[r2SCAN] Ba1 I5 Nb1 O16 in Cc: 11 component of the elastic stiffness tensor in Voigt notation = 45.9 GPa, 12 component of the elastic stiffness tensor in Voigt notation = 21.3 GPa, 13 component of the elastic stiffness tensor in Voigt notation = 21.1 GPa, 22 component of the elastic stiffness tensor in Voigt notation = 57.9 GPa, 23 component of the elastic stiffness tensor in Voigt notation = 26.0 GPa, 33 component of the elastic stiffness tensor in Voigt notation = 52.9 GPa
[r2SCAN] Ba3 Bi2 In1 O9 in P-3m1: reflectivity at 450 nm = 13 %, reflectivity at 550 nm = 12 %, reflectivity at 633 nm = 10 %, reflectivity at 650 nm = 10 %
[r2SCAN with HSE06 band edges] As4 Be2 Ge1 Si1 in I-4, Fe replacing Ge (Fe_Ge): E_ZPL (electron capture, initial charge 0) = 0.92 eV, lattice relaxation energy for electron capture by the 0 charge state = 0.13 eV, average phonon energy for electron capture in charge state 0 = 49 meV, lower limit on the Huang–Rhys factor for electron capture by a center of charge 0 = 2.6, classical barrier height E_b for radiationless electron capture at defect charge 0 = 1.24 eV, peak photon energy emitted if electron capture by the 0 charge state is radiative = 0.79 eV
[r2SCAN] monoclinic Ga2O3, pair made of Ca replacing Ga and Li replacing Ga (Ca_Ga–Li_Ga): (0/−1) thermodynamic transition level above the valence band edge = 0.74 eV, (−1/−2) thermodynamic transition level above the valence band edge = 1.15 eV, (−2/−3) thermodynamic transition level above the valence band edge = 1.78 eV